DFT results

Crystal & Symmetry & Theory & Volume [Å³ per atom] \\
\hline
LiZrPdTl & F$\bar{4}$3m & r2SCAN+rVV10 & 17.3 \\
NiGeSe & P2$_1$3 & r2SCAN+rVV10 & 16.1 \\
TaNbS$_2$Cl$_2$ & Pm & vdW-DF-cx & 20.1 \\
HfZrSeS$_5$ & Pm & r2SCAN & 22.0 \\
ScTiC$_2$ & P6$_3$/mmc & r2SCAN & 11.4 \\
ScVFeSi$_2$ & C2/m & r2SCAN & 14.7 \\
SrPb$_4$Te$_5$ & I4/mmm & r2SCAN+rVV10 & 34.8 \\
Ni$_2$O$_3$ & R$\bar{3}$ & r2SCAN & 8.9 \\